DFT results

[HSE06 with spin–orbit coupling] AgAl2CuO4 in P-6m2, no. 187, valence-band holes: absolute Seebeck coefficient S(T = 300 K) at doping level N = 1e+18 cm⁻³ = 764 μV/K, absolute Seebeck coefficient S(T = 300 K) at doping level N = 1e+19 cm⁻³ = 566 μV/K, absolute Seebeck coefficient S(T = 300 K) at doping level N = 1e+20 cm⁻³ = 369 μV/K, absolute Seebeck coefficient S(T = 300 K) at doping level N = 1e+21 cm⁻³ = 178 μV/K
[HSE06 with spin–orbit coupling] As3Ba2Cd2 in C2/m, no. 12, electrons in the conduction band: absolute Seebeck coefficient S(T = 300 K) at doping level N = 1e+18 cm⁻³ = -423 μV/K, absolute Seebeck coefficient S(T = 300 K) at doping level N = 1e+19 cm⁻³ = -236 μV/K, absolute Seebeck coefficient S(T = 300 K) at doping level N = 1e+20 cm⁻³ = -80 μV/K, absolute Seebeck coefficient S(T = 300 K) at doping level N = 1e+21 cm⁻³ = -8 μV/K
[HSE06 with spin–orbit coupling] Sn2Sb2Te4S in P-3m1, holes: absolute Seebeck coefficient S(T = 300 K) at doping level N = 1e+18 cm⁻³ = 191 μV/K, absolute Seebeck coefficient S(T = 300 K) at doping level N = 1e+19 cm⁻³ = 106 μV/K, absolute Seebeck coefficient S(T = 300 K) at doping level N = 1e+20 cm⁻³ = 99 μV/K
[r²SCAN with spin–orbit coupling] arsenopyrite-type AsRuS, valence-band holes (remark: The undoped crystal's own electrons and holes change the coefficient by 10 μV/K or more up to 10¹⁹ per cm³ at 900 K, and the second set's often at heavier doping and lower temperature too. Those values hang on the gap, and on giving electrons and holes the same relaxation time. r2SCAN usually makes a gap too narrow. HSE06 gives these bands a gap of 1.51 eV): absolute Seebeck coefficient S(T = 300 K) at doping level N = 1e+18 cm⁻³ = 674 μV/K, absolute Seebeck coefficient S(T = 300 K) at doping level N = 1e+19 cm⁻³ = 477 μV/K, absolute Seebeck coefficient S(T = 300 K) at doping level N = 1e+20 cm⁻³ = 288 μV/K, absolute Seebeck coefficient S(T = 300 K) at doping level N = 1e+21 cm⁻³ = 128 μV/K